First-principles data

r²SCAN+rVV10 predicts that C4H16Cd2O15S (C2/c, #15) has a CBM effective mass of 0.86 m₀.
DFT-r2SCAN gives BiCd(BF4)F6 (P2_1/c, #14) a ΔE_hull of 0.0 meV per atom, an E_coh of 3.87 eV atom⁻¹, a mass density of 4.92 g/cm3 and a ΔE_f with SOC of -2.418 eV atom⁻¹.
r²SCAN + spin-orbit coupling gives valence-band holes in Ag2SnTe2S (Cmc2_1, #36) (remark: The undoped crystal's own electrons and holes change the coefficient by 10 μV/K or more up to 10¹⁹ per cm³ at 300 K, up to 10²⁰ at 600 K and up to 10²⁰ at 900 K, and the second set's often at heavier doping and lower temperature too. Those values, of which some even have their sign reversed, hang on the gap, and on giving electrons and holes the same relaxation time. r2SCAN usually makes a gap too narrow. HSE06 gives these bands a gap of 0.52 eV) a thermopower S with 1e+18 carriers/cm³ at 900 K of -84 uV/K, a thermopower S with 1e+19 carriers/cm³ at 900 K of -50 uV/K, a thermopower S with 1e+20 carriers/cm³ at 900 K of 197 uV/K and a thermopower S with 1e+21 carriers/cm³ at 900 K of 116 uV/K.
DFT-r2SCAN gives NaCdSbS3 (C2/c, #15) an energy offset between the first and second valence bands of 0.00 eV.